{"compound": "AlSbO3", "space_group": "P212121, orthorhombic", "method": "r2SCAN+rVV10", "shear modulus [GPa]": 23.0, "Young's modulus [GPa]": 56.8, "Poisson ratio": 0.23, "density [g/cm³]": 4.32, "hydrostatic bulk modulus [GPa]": 29.7, "universal anisotropy index": 1.7}
{"compound": "LiAl2BiO6", "space_group": "R3, rhombohedral", "method": "r²SCAN", "mean electron mass [m_e]": 0.42}
{"compound": "Sc2Hf3N4", "space_group": "P-3m1, trigonal", "system": "point defect V_N⁰, under nitrogen-rich conditions", "method": "r²SCAN", "defect formation energy [eV]": 4.39}
{"compound": "KAuBr2Cl2", "space_group": "C2/c, monoclinic", "method": "HSE06", "calculated band gap [eV]": 2.34}
{"compound": "NiCl2·2H2O", "space_group": "C2/m, monoclinic", "lab value": "refractive index 1.723 (single crystal, at 589 nm, middle principal value, 293 K, immersion)", "method": "r2SCAN+U+rVV10 shifted to the HSE06 gap", "refractive index at 589 nm (along b)": 1.68, "refractive index at 589 nm (at 37° from a)": 1.73, "refractive index at 589 nm (at 44° from c)": 1.79}
{"compound": "RbAcW2O8", "space_group": "C2/m", "method": "r2SCAN shifted to the HSE06 gap", "refractive index at long wavelengths": 1.98, "electronic permittivity": 3.93, "refractive index at 589 nm": 2.02, "birefringence at long wavelengths": 0.020, "birefringence at 589 nm": 0.023, "Abbe number": 33}
{"compound": "TaSbS4", "space_group": "P2/m, monoclinic", "method": "r2SCAN+rVV10", "field gradient Vzz (Ta) [×10²¹ V/m²]": -18.5, "field gradient's asymmetry (Ta)": 0.28, "quadrupole coupling size (Ta) [MHz]": 1417, "highest NQR line (Ta) [MHz]": 301, "field gradient Vzz (Sb) [×10²¹ V/m²]": 4.16, "field gradient's asymmetry (Sb)": 0.37}
{"compound": "Y3GaC", "space_group": "Pm-3m, cubic", "method": "r²SCAN", "volume [Å³/atom]": 22.9}
{"compound": "Rb2MgC2O6", "space_group": "R-3m, rhombohedral", "method": "PET-OMAD-S+D3(BJ) (machine-learned potential)", "shear modulus (Hill average) [GPa]": 26.80, "Young's modulus (Hill average) [GPa]": 70.24, "Poisson's ratio (Hill average)": 0.310, "longitudinal speed of sound in a polycrystal [km/s]": 5.078, "transverse speed of sound in a polycrystal [km/s]": 2.663, "elastic Debye temperature [K]": 381.1}
{"compound": "IrSbS", "space_group": "Pca21, orthorhombic", "system": "absolute temperature 600 K", "method": "r²SCAN", "frequency below which heat is carried (50%) [cm-1]": 70, "frequency below which heat is carried (90%) [cm-1]": 114}
{"compound": "PdGeO4", "space_group": "C2/m", "system": "Cr on Pd's site", "method": "HSE06", "remark": "further charges may be stable", "transition level above valence band (+1/0) [eV]": 0.08, "transition level below conduction band (+1/0) [eV]": 3.03, "transition level above valence band (0/-1) [eV]": 1.72, "transition level below conduction band (0/-1) [eV]": 1.39}
{"compound": "tetragonal Ba2ZrS4(001)/rhombohedral SrZrN2(10-14)", "method": "r2SCAN+rVV10", "work of separation [J/m²]": 0.61, "shortest distance across [Å]": 2.91, "interface dipole [eV]": 0.30}
{"compound": "RbCd(CO3)F", "space_group": "P-6m2", "method": "r²SCAN", "bulk over shear modulus": 2.69, "longitudinal sound speed [km/s]": 4.71, "transverse sound speed [km/s]": 2.35, "mean sound speed [km/s]": 2.64, "Debye temperature [K]": 321, "minimum lattice thermal conductivity [W/(m K)]": 0.88}
{"compound": "MoSTe/WS2 heterobilayer", "method": "r2SCAN+rVV10", "binding energy [meV/Å²]": 18.17, "spacing [Å]": 3.679, "interface dipole [eV]": -0.102}
{"compound": "La2Ru5B4", "space_group": "Fmmm, orthorhombic", "method": "r²SCAN", "interband ε2 (3 eV)": 14, "interband ε2 (5 eV)": 9.8}
{"compound": "Ti3RhNi2", "space_group": "P4/mmm, tetragonal", "method": "PBEsol", "lowest optical phonon at the zone centre (negative if imaginary) [cm⁻¹]": 71.91}